Simulation summary

Q: What does PBEsol+DMFT give for HfRu2P2 (I4/mmm)?
A: The largest lasting moment of a d shell in the paramagnet is 0.078 μB, the largest instantaneous moment of a d shell is 1.426 μB and the mass enhancement of the quasiparticles is 1.059.

Q: What does PBEsol+DMFT give for rubidium tetrachlorochromate(II) (I4/mmm)?
A: The largest lasting moment of a d shell in the paramagnet is 3.924 μB and the largest instantaneous moment of a d shell is 3.978 μB.

Task: estimate the PBEsol+DMFT result for AgFeAsO4 (I-4).
Answer: largest lasting moment of a d shell in the paramagnet 3.834 μB and largest instantaneous moment of a d shell 3.862 μB

Q: What does PBEsol+DMFT give for Y2CoNiSe6 (R-3)?
A: The largest lasting moment of a d shell in the paramagnet is 0.333 μB, the largest instantaneous moment of a d shell is 1.410 μB and the mass enhancement of the quasiparticles is 1.458.

Q: What does PBEsol+DMFT give for NaPbRhH6 (F-43m)?
A: The largest lasting moment of a d shell in the paramagnet is 0.000 μB and the largest instantaneous moment of a d shell is 1.103 μB.

Task: estimate the PBEsol+DMFT result for CrCo5 (Amm2).
Answer: largest lasting moment of a d shell in the paramagnet 0.458 μB, largest instantaneous moment of a d shell 2.048 μB and mass enhancement of the quasiparticles 1.687

Q: What does PBEsol+DMFT give for ordered Ni4Sn0.5Ge0.5 (C2/m)?
A: The largest lasting moment of a d shell in the paramagnet is 0.164 μB, the largest instantaneous moment of a d shell is 1.008 μB and the mass enhancement of the quasiparticles is 1.714.

Q: What does PBEsol+DMFT give for a Bi-for-Mo substitution (Bi_Mo) in Ti4MoC4N (R-3m) (1 out of 4)?
A: The largest lasting moment of a d shell in the paramagnet is 0.132 μB and the largest instantaneous moment of a d shell is 1.741 μB.

Q: What does PBEsol+DMFT give for Mo2Si3C5 (R3m)?
A: The largest lasting moment of a d shell in the paramagnet is 0.160 μB, the largest instantaneous moment of a d shell is 1.750 μB and the mass enhancement of the quasiparticles is 1.120.

Q: What does PBEsol+DMFT give for Hf2NbTe6 (C2/m)?
A: The largest lasting moment of a d shell in the paramagnet is 0.356 μB, the largest instantaneous moment of a d shell is 1.789 μB and the mass enhancement of the quasiparticles is 1.149.

Q: What does PBEsol+DMFT give for CaPdSi (P4/nmm)?
A: The largest lasting moment of a d shell in the paramagnet is 0.015 μB, the largest instantaneous moment of a d shell is 0.700 μB and the mass enhancement of the quasiparticles is 1.008.

Q: What does PBEsol+DMFT give for CaCu2O3 (Pmmn) (uniaxially strained by -1.5% along [100])?
A: The largest lasting moment of a d shell in the paramagnet is 0.816 μB and the largest instantaneous moment of a d shell is 0.928 μB.

Q: What does PBEsol+DMFT give for NbSbTe (P4/nmm) (using the PuSbTe cell parameters)?
A: The largest lasting moment of a d shell in the paramagnet is 0.535 μB, the largest instantaneous moment of a d shell is 1.872 μB and the mass enhancement of the quasiparticles is 1.345.

Task: estimate the PBEsol+DMFT result for MgTiIrGa (F-43m).
Answer: largest lasting moment of a d shell in the paramagnet 0.000 μB and largest instantaneous moment of a d shell 1.628 μB

Task: estimate the PBEsol+DMFT result for C10H2CuF12O4 (P-1) (at p = 1 GPa).
Answer: largest lasting moment of a d shell in the paramagnet 0.831 μB and largest instantaneous moment of a d shell 0.932 μB

Q: What does PBEsol+DMFT give for neutral Ga on the In site (Ga_In) in ordered Ni3In0.5Ga0.5 (P4/mmm) (32-atom host supercell)?
A: The largest lasting moment of a d shell in the paramagnet is 0.213 μB and the largest instantaneous moment of a d shell is 1.024 μB.

Task: estimate the PBEsol+DMFT result for Mn4CoPtNi4 (P4/m) ((001) in-plane biaxial strain of +3%) (remark: not the ground state).
Answer: largest lasting moment of a d shell in the paramagnet 3.485 μB and largest instantaneous moment of a d shell 3.658 μB

Q: What does PBEsol+DMFT give for Sc3Co2Ni (P4/mmm)?
A: The largest lasting moment of a d shell in the paramagnet is 0.329 μB, the largest instantaneous moment of a d shell is 1.444 μB and the mass enhancement of the quasiparticles is 1.494.

Task: estimate the PBEsol+DMFT result for La2Ir3PdSi4 (P-4m2).
Answer: largest lasting moment of a d shell in the paramagnet 0.030 μB, largest instantaneous moment of a d shell 0.765 μB and mass enhancement of the quasiparticles 1.003

Q: What does PBEsol+DMFT give for SrCaFeN2 (C2/m) (uniaxially strained by -1.5% along [100])?
A: The largest lasting moment of a d shell in the paramagnet is 3.088 μB and the largest instantaneous moment of a d shell is 3.260 μB.

Q: What does PBEsol+DMFT give for Ba2CuF6 (I4/mmm)?
A: The largest lasting moment of a d shell in the paramagnet is 0.948 μB and the largest instantaneous moment of a d shell is 0.976 μB.

Q: What does PBEsol+DMFT give for BaRhAsO6 (P-31c)?
A: The largest lasting moment of a d shell in the paramagnet is 1.300 μB and the largest instantaneous moment of a d shell is 1.824 μB.

Task: estimate the PBEsol+DMFT result for NbRhSi (F-43m).
Answer: largest lasting moment of a d shell in the paramagnet 0.037 μB and largest instantaneous moment of a d shell 1.708 μB

Q: What does PBEsol+DMFT give for Ti4CoSe8 (C2/m) (using the Ti4CoS8 cell parameters)?
A: The largest lasting moment of a d shell in the paramagnet is 0.369 μB, the largest instantaneous moment of a d shell is 1.500 μB and the mass enhancement of the quasiparticles is 1.349.